r2SCAN run on La4Se3S3 [Pmc21] finished: conventional cell volume = 538.0 Å³, number of formula units Z = 2, volume per atom = 26.90 Å³
PBEsol run on Pd4GaAl4 [R-3m] finished: unit cell volume (hexagonal axes) = 1626 Å³, number of formula units Z = 12
PBE run on HoNiAs [P63/mmc] finished: unit cell volume = 216.4 Å³, number of atoms in the cell = 12
HSE06 run on Ga2Al2Sb3P7 [Imm2] finished: conventional cell volume = 658.2 Å³, number of formula units Z = 2
PBEsol run on CoPt3Pd4 [C2/m] finished: unit-cell volume = 229.0 Å³, number of atoms in the cell = 16
LDA run on hcp elemental tin finished: volume of the conventional unit cell = 52.49 Å³, number of atoms in the cell = 2, volume per atom = 26.24 Å³
MACE-MPA-0 (machine-learned potential) run on Pb3Si2C3 [Fmm2] (remark: doubtful: it relaxed to a cell whose proportions differ from the given one's by over 8%) finished: volume of the conventional unit cell = 655.6 Å³, number of atoms in the cell = 32, volume per atom = 20.49 Å³
r2SCAN run on Li12SnSb3 [Pm-3m] finished: unit cell volume (16 atoms) = 282.2 Å³
HSE06 run on Rb2CuCrI6 [P-3m1] finished: unit cell volume = 389.7 Å³, number of formula units Z = 1, volume per atom = 38.97 Å³
r2SCAN run on La2SnGe2 [P4/mbm] finished: volume of the unit cell (10 atoms) = 266.4 Å³
PET-MAD-S 1.6 (machine-learned potential) run on Sr6Pt2Au [P-31m] finished: unit-cell volume = 352.5 Å³, number of atoms in the cell = 9
r2SCAN run on PaTa2B3O12 [I41/amd] finished: conventional cell volume = 689.8 Å³, number of atoms in the cell = 72, volume per atom = 9.580 Å³
PET-OMat-S+D3(BJ) (machine-learned potential) run on In2PBr [Pmn21] finished: cell volume V = 231.4 Å³, number of formula units Z = 2
r2SCAN+D3(BJ)-ATM run on CsRb4ICl4 [Imm2] finished: unit cell volume = 792.8 Å³, number of formula units Z = 2, volume per atom = 39.64 Å³
HSE06 run on Mn2CoIn [F-43m] (remark: not the ground state) finished: volume of the unit cell = 271.8 Å³, number of formula units Z = 4
r2SCAN+rVV10 run on ZrGa2 [Cmmm] finished: cell volume V = 210.4 Å³, number of formula units Z = 4